Simulation summary

AgAs (space group P212121) by HSE → computed band gap 0.00 eV
NiAl2O4 (space group Cm) by HSE → computed band gap 3.92 eV; vs experimental value: NiAl2O4 (spinel, Fd-3m): optical gap = 3.34 eV (ceramic, 298 K, direct-transition plot, UV-Vis absorption)
Nb2Se5 (space group C2/c) by PBEsol+DMFT → computed band gap 0.00 eV
YAlTiO5 (space group Pbam) by HSE → computed band gap 5.21 eV
BaAg2SbSi (space group I4mm), lattice fixed to that of BaAg2GeSi by LDA → computed band gap 0.00 eV
HgInSI (space group P3m1) by HSE → computed band gap 1.53 eV
Ba2USe2S2 (space group I4/mmm) by HSE → computed band gap 1.23 eV
Sc4SnAsTe2 (space group P2/m), lattice fixed to that of Sc4GeAsTe2 by HSE → computed band gap 0.00 eV
Y6RuBr10 (space group P-1) by r2SCAN+rVV10 → computed band gap 0.32 eV
AgInSe2 (silver indium diselenide) (space group R-3m) by HSE → computed band gap 0.14 eV; vs experimental value: AgInSe2 (chalcopyrite, I-42d): band gap = 1.24 eV (direct)
LaRh2Bi3 (space group Pmc21) by HSE → computed band gap 0.00 eV
Ba3B2Sn3O12 (space group P-62m) by LDA → computed band gap 2.36 eV
IrO3 (iridium trioxide) (space group R-3c) by HSE → computed band gap 0.00 eV
AgInGeS4 (space group Pnma) by HSE → computed band gap 1.06 eV
In3GaAl2As6 (space group Cm) by HSE → computed band gap 1.23 eV
NaSb(PO4)2 (space group C2/m) by HSE → computed band gap 4.54 eV
Fe3S (space group I-4) by HSE → computed band gap 0.00 eV
ZnAs4 (space group P21/c) by HSE → computed band gap 0.00 eV
Y2Ni2Si3 (space group Cmcm) by r²SCAN → computed band gap 0.00 eV
InSeCl (indium selenide chloride) (space group Pmmn), lattice fixed to that of ScSeCl by HSE06+D3 → computed band gap 1.56 eV
CaRu2SiAs (space group I4mm) by r²SCAN → computed band gap 0.00 eV
Ti3Si2GeN8 (space group Cm), P = 10 GPa by HSE → computed band gap 2.18 eV
BiSbSiO5 (space group Cm) by HLE17 → computed band gap 3.46 eV
FrCaBO3 (space group P213) by r²SCAN → computed band gap 4.17 eV